## AgZn3ScSe5 (#156)
r2SCAN+rVV10 results
ΔH_f: -1.0 eV/atom

## Ni5Pd3 (#123)
r2SCAN results
ΔH_f: 0.0 eV/atom

## Y16O21(O2)3 (#146), spin-restricted
r2SCAN results
ΔH_f: -3.5 eV/atom

## ZnBe2N2 (#164), spin-restricted
HSE06 results
ΔH_f: -0.7 eV/atom

## CaRuP (P4/nmm)
AM05 results
remark: doubtful: it includes the strain energy of another functional's geometry
ΔH_f: -0.9 eV/atom

## Sc2InYN4 (#166)
PET-OMAD-S (machine-learned potential) results
ΔH_f: -1.4 eV/atom

## La2TcO6 (P21/c)
r2SCAN results
ΔH_f: -2.8 eV/atom

## ScAu2Ga4 (#166)
HSE06 results
ΔH_f: -0.4 eV/atom

## LaNb6Sn6 (#191)
r2SCAN results
ΔH_f: -0.4 eV/atom

## chalcopyrite AgFeSe2
r2SCAN results
ΔH_f: -0.3 eV/atom

## SrGe2 (I41/amd)
vdW-DF2 results
ΔH_f: -0.5 eV/atom

## La2Ni4Sb3P (P-4m2)
r2SCAN results
ΔH_f: -0.8 eV/atom

## Cs2In2As2O (#12)
LDA results
remark: doubtful: it includes the strain energy of another functional's geometry
ΔH_f: -0.8 eV/atom

## BaCaZn2Ag2 (#164)
r2SCAN+SOC results
ΔH_f: -0.3 eV/atom

## Ba2Ta2O7 (#63)
HSE06 results
ΔH_f: -3.1 eV/atom

## MgHg4S5 (P3m1)
r2SCAN results
remark: doubtful
ΔH_f: -0.5 eV/atom

## Sn2Ge3Se6 (#5)
PBEsol results
ΔH_f: -0.3 eV/atom

## CaLa2PtO6 (#14)
r2SCAN results
ΔH_f: -2.8 eV/atom

## MgRhZn2 (#139)
r2SCAN results
ΔH_f: -0.4 eV/atom

## SrPt3Rh4O12 (#204)
r2SCAN results
ΔH_f: -1.0 eV/atom

## AcPtAl4Si2 (#123)
r2SCAN results
ΔH_f: -0.7 eV/atom

## Mn2Cu3Al (#166)
r2SCAN results
ΔH_f: -0.2 eV/atom

## IrAs2.25P0.75 (#204), random-alloy phase
r2SCAN results
ΔH_f: -0.5 eV/atom

## Cu3MnSe2S2 (#35)
r2SCAN results
ΔH_f: -0.4 eV/atom

## In3Ga2 (P4/mbm)
r2SCAN results
ΔH_f: 0.1 eV/atom

## V3CAs (#63)
PBEsol results
ΔH_f: -0.6 eV/atom

## Rb2H2Cl3F (#42)
r2SCAN results
ΔH_f: -1.7 eV/atom

## MgAl2TiO6 (#164)
vdW-DF-C09 results
remark: doubtful: it includes the strain energy of another functional's geometry
ΔH_f: -3.1 eV/atom

## CrRuAs (#62)
r2SCAN results
ΔH_f: -0.3 eV/atom

## YZnInS3 (#63)
r2SCAN results
ΔH_f: -1.4 eV/atom

## VCuZnAl (#99)
r2SCAN results
ΔH_f: -0.2 eV/atom

## KLiI2Br6 (P1)
r2SCAN+rVV10 results
ΔH_f: -0.7 eV/atom